compound, space group, theory, result
MnCo3Ge2, P-3m1, r2SCAN, cell volume V (12 atoms) 140.9 Å³
orthorhombic Si2 Sn1, Imm2, PBEsol, unit cell volume 292.5 Å³; number of atoms in the cell 12; volume per atom 24.37 Å³
rhombohedral Cd1 Cu4 S4 Se1, R3m, r2SCAN, volume of the unit cell (hexagonal axes) 572.6 Å³; number of formula units Z 3
tetragonal Pt5 Te1 Y1, P4/mmm, PET-OMat-S (machine-learned potential), volume of the unit cell (7 atoms) 130.8 Å³
α-Hf, -, r2SCAN, volume of the unit cell 44.70 Å³; number of atoms in the cell 2
tetragonal Ga3 Ni2 V1, P4/mmm, PBEsol, volume of the conventional unit cell (Z = 1) 74.47 Å³; volume per atom 12.41 Å³
V2WOs2Si, Cmmm, r2SCAN, unit cell volume 162.5 Å³; number of formula units Z 2; volume per atom 13.54 Å³
triclinic C10H2F4O2Se, P-1, r2SCAN+D3(BJ), unit cell volume 448.9 Å³; number of formula units Z 2
orthorhombic K1 Pd1 Rb1 S2, Imm2, r2SCAN+rVV10, volume of the unit cell 248.4 Å³; number of formula units Z 2
tetragonal Ge1 Ti2, I4/mmm, MACE-MPA-0 (machine-learned potential), cell volume V (12 atoms) 194.3 Å³
trigonal Al5 As5 Ga1 N1, P3m1, SevenNet-l3i5 (machine-learned potential), unit cell volume (12 atoms) 255.5 Å³
trigonal C1 Si1, P3m1, PBE, unit cell volume 105.5 Å³; number of formula units Z 5